Sr₂Pt₄Ga₃Sn (P-4m2) was studied in r2SCAN meta-GGA, where its absorption of a small sphere in water (400 to 700 nm) equals 28 μm²/μm³ and its absorption of a small sphere in water (700 to 1350 nm) equals 4.8 μm²/μm³. FeNiGe₄ (I4/mcm) was studied in r2SCAN meta-GGA, where its absorption of a small sphere in water (400 to 700 nm) equals 10 μm²/μm³ and its absorption of a small sphere in water (700 to 1350 nm) equals 3.2 μm²/μm³. Within r2SCAN meta-GGA, Sr₃In₈Al₃ (Immm) is found to have an absorption of a small sphere in water (400 to 700 nm) of 11 μm²/μm³ and an absorption of a small sphere in water (700 to 1350 nm) of 3.8 μm²/μm³. Zr₄ZnSnC₂ (P-6m2) was studied in r2SCAN meta-GGA, where its absorption of a small sphere in water (400 to 700 nm) equals 16 μm²/μm³ and its absorption of a small sphere in water (700 to 1350 nm) equals 6.4 μm²/μm³. Within r2SCAN meta-GGA, HfVCr (Imma) is found to have an absorption of a small sphere in water (400 to 700 nm) of 12 μm²/μm³ and an absorption of a small sphere in water (700 to 1350 nm) of 3.3 μm²/μm³. NiPt₃Al₄ (R3) was studied in r2SCAN meta-GGA, where its absorption of a small sphere in water (400 to 700 nm) equals 13 μm²/μm³ and its absorption of a small sphere in water (700 to 1350 nm) equals 3.9 μm²/μm³. Within r2SCAN meta-GGA, L21 MnCo₂As is found to have an absorption of a small sphere in water (400 to 700 nm) of 6.4 μm²/μm³ and an absorption of a small sphere in water (700 to 1350 nm) of 8.3 μm²/μm³. Within r2SCAN meta-GGA, V5Fe3 (P4/mmm) is found to have an absorption of a small sphere in water (400 to 700 nm) of 10 μm²/μm³ and an absorption of a small sphere in water (700 to 1350 nm) of 3.8 μm²/μm³. Within r2SCAN meta-GGA, Y₂CoPd (P4/mmm) is found to have an absorption of a small sphere in water (400 to 700 nm) of 20 μm²/μm³ and an absorption of a small sphere in water (700 to 1350 nm) of 8.0 μm²/μm³. TaPd4Cu (C2/m) was studied in r2SCAN meta-GGA, where its absorption of a small sphere in water (400 to 700 nm) equals 10 μm²/μm³ and its absorption of a small sphere in water (700 to 1350 nm) equals 3.9 μm²/μm³. Within r2SCAN+rVV10, Cs2CdZnSb2 (Ibam) is found to have an absorption of a small sphere in water (400 to 700 nm) of 7.6 μm²/μm³ and an absorption of a small sphere in water (700 to 1350 nm) of 1.3 μm²/μm³. Li2AuSn (F-43m) was studied in r2SCAN meta-GGA, where its absorption of a small sphere in water (400 to 700 nm) equals 30 μm²/μm³ and its absorption of a small sphere in water (700 to 1350 nm) equals 3.2 μm²/μm³. Within r2SCAN meta-GGA, HfZr₂Sn₂ (P4/mbm) is found to have an absorption of a small sphere in water (400 to 700 nm) of 15 μm²/μm³ and an absorption of a small sphere in water (700 to 1350 nm) of 6.1 μm²/μm³. Within r2SCAN+rVV10, La₄O (Pm-3m) is found to have an absorption of a small sphere in water (400 to 700 nm) of 16 μm²/μm³ and an absorption of a small sphere in water (700 to 1350 nm) of 3.0 μm²/μm³. Within r2SCAN meta-GGA, YScZn₂Sn₂ (P6₃/mmc) is found to have an absorption of a small sphere in water (400 to 700 nm) of 13 μm²/μm³ and an absorption of a small sphere in water (700 to 1350 nm) of 3.0 μm²/μm³. Within r2SCAN meta-GGA, Cu4Te2SeS (I-42m) is found to have an absorption of a small sphere in water (400 to 700 nm) of 53 μm²/μm³ and an absorption of a small sphere in water (700 to 1350 nm) of 3.9 μm²/μm³.